In2Si2O7 in C2/m, no. 12, Mg_In by r2SCAN with HSE06 band edges (remark: further charges may be stable) → number of unpaired electrons in the 0 charge state 1, number of unpaired electrons in the -1 charge state 0.00
Ge4Se9 in Pca21, no. 29, V_Ge, site 4a at 0.17 0.81 0.92 by r2SCAN+rVV10 with HSE06 band edges (remark: further charges may be stable) → number of unpaired electrons in the 0 charge state 0.00, number of unpaired electrons in the -1 charge state 1, number of unpaired electrons in the -2 charge state 0.00
Cu2GeSe3 in Cc, no. 9, V_Ge by r2SCAN with HSE06 band edges (remark: further charges may be stable) → number of unpaired electrons in the -2 charge state 2
ferroelectric orthorhombic HfO2, Mo_Hf by r2SCAN with HSE06 band edges → number of unpaired electrons in the +2 charge state 0.00, number of unpaired electrons in the +1 charge state 1, number of unpaired electrons in the 0 charge state 2, number of unpaired electrons in the -1 charge state 3, number of unpaired electrons in the -2 charge state 2, number of unpaired electrons in the -3 charge state 1
La3GaO6 in Cmc21, no. 36, V_La, site 8b at 0.19 0.39 0.04 by r2SCAN with HSE06 band edges → number of unpaired electrons in the +3 charge state 0.00, number of unpaired electrons in the +2 charge state 1, number of unpaired electrons in the +1 charge state 0.00, number of unpaired electrons in the 0 charge state 1, number of unpaired electrons in the -1 charge state 0.00, number of unpaired electrons in the -3 charge state 0.00
BiI3 in P-31m, no. 162, Sn_Bi by r2SCAN+rVV10 with HSE06 band edges → number of unpaired electrons in the +1 charge state 0.00, number of unpaired electrons in the 0 charge state 1, number of unpaired electrons in the -1 charge state 0.00
AgIn2AsS2 in I-4m2, no. 119, Mn_In by r2SCAN+rVV10 with HSE06 band edges → number of unpaired electrons in the 0 charge state 4, number of unpaired electrons in the -1 charge state 5
ordered Mg0.5Zn0.5Se in Pna21, no. 33, Se_i by r2SCAN+rVV10 with HSE06 band edges → number of unpaired electrons in the +2 charge state 0.00, number of unpaired electrons in the +1 charge state 1, number of unpaired electrons in the 0 charge state 0.00, number of unpaired electrons in the -2 charge state 0.00
CdInAsS in R3m, no. 160, V_Cd by r2SCAN+rVV10 with HSE06 band edges (remark: further charges may be stable) → number of unpaired electrons in the -1 charge state 1, number of unpaired electrons in the -2 charge state 0.00
double perovskite Ba2YTaO6 in Fm-3m, no. 225, W_Ta by r2SCAN with HSE06 band edges (remark: further charges may be stable; The perfect crystal gains by a distortion that a defect or a carrier set off in another calculation, so it is probably unstable at 0 K, and these numbers are for the undistorted form) → number of unpaired electrons in the +1 charge state 0.00, number of unpaired electrons in the 0 charge state 1, number of unpaired electrons in the -1 charge state 2, number of unpaired electrons in the -2 charge state 3
AgZnPO4 in P21, interstitial O by r2SCAN with HSE06 band edges → number of unpaired electrons in the -1 charge state 1, number of unpaired electrons in the -2 charge state 0.00
Ba2SiSe4 in P21/m, no. 11, V_Se, site 4f at 0.01 0.51 0.28 by r2SCAN+rVV10 with HSE06 band edges (remark: further charges may be stable) → number of unpaired electrons in the +2 charge state 0.00, number of unpaired electrons in the +1 charge state 1, number of unpaired electrons in the 0 charge state 0.00
CaCN2 in R-3m, Na on Ca's site by r2SCAN with HSE06 band edges (remark: further charges may be stable) → number of unpaired electrons in the 0 charge state 1, number of unpaired electrons in the -1 charge state 0.00
Y4Zr3O12 in P-1, no. 2, Y_Zr, site 2i at 0.15 0.6 0.33 by r2SCAN with HSE06 band edges → number of unpaired electrons in the +1 charge state 0.00, number of unpaired electrons in the 0 charge state 1, number of unpaired electrons in the -1 charge state 0.00
rock-salt MgSe in Fm-3m, no. 225, N_Se by r2SCAN with HSE06 band edges (remark: further charges may be stable) → number of unpaired electrons in the 0 charge state 1, number of unpaired electrons in the -1 charge state 0.00
InAlSb2 in P-4m2, Cr on In's site by r2SCAN+rVV10 with HSE06 band edges → number of unpaired electrons in the 0 charge state 3, number of unpaired electrons in the -1 charge state 4, number of unpaired electrons in the -2 charge state 5
B-Ta2O5 in C2/c, no. 15, Rh_Ta by r2SCAN with HSE06 band edges → number of unpaired electrons in the +4 charge state 0.00, number of unpaired electrons in the +3 charge state 1, number of unpaired electrons in the +2 charge state 2, number of unpaired electrons in the +1 charge state 3, number of unpaired electrons in the 0 charge state 2, number of unpaired electrons in the -1 charge state 1
C20H44Li2N4 in P-1, Li vacancy by r2SCAN+rVV10 with HSE06 band edges → number of unpaired electrons in the 0 charge state 1, number of unpaired electrons in the -1 charge state 0.00
10H-SiC in P3m1, no. 156, V_C, site 1a at 0 0 0.48 by r2SCAN with HSE06 band edges → number of unpaired electrons in the +2 charge state 0.00, number of unpaired electrons in the +1 charge state 1, number of unpaired electrons in the 0 charge state 0.00, number of unpaired electrons in the -1 charge state 1, number of unpaired electrons in the -2 charge state 0.00
RbZn4(BO3)3 in P2/c, no. 13, V_B, site 2f at 0.5 0.65 0.25 by r2SCAN with HSE06 band edges (remark: further charges may be stable) → number of unpaired electrons in the +2 charge state 1, number of unpaired electrons in the +1 charge state 0.00, number of unpaired electrons in the 0 charge state 1, number of unpaired electrons in the -1 charge state 0.00, number of unpaired electrons in the -2 charge state 1, number of unpaired electrons in the -3 charge state 0.00
Ba2TiSi2O8 in P4bm, no. 100, V_O, site 2a at 0 0 0.78 by r2SCAN with HSE06 band edges (remark: further charges may be stable) → number of unpaired electrons in the +2 charge state 0.00, number of unpaired electrons in the +1 charge state 1, number of unpaired electrons in the 0 charge state 0.00
CsPrS2 in R-3m, no. 166, V_Cs by r2SCAN+rVV10 with HSE06 band edges (remark: further charges may be stable) → number of unpaired electrons in the 0 charge state 1, number of unpaired electrons in the -1 charge state 0.00
WSeS in P-3m1, no. 164, Se_W by r2SCAN+rVV10 with HSE06 band edges → number of unpaired electrons in the 0 charge state 0.00, number of unpaired electrons in the -1 charge state 1, number of unpaired electrons in the -2 charge state 0.00
Li2Ti6O13 in C2/m, no. 12, H_i by r2SCAN with HSE06 band edges → number of unpaired electrons in the +1 charge state 0.00, number of unpaired electrons in the 0 charge state 1, number of unpaired electrons in the -1 charge state 0.00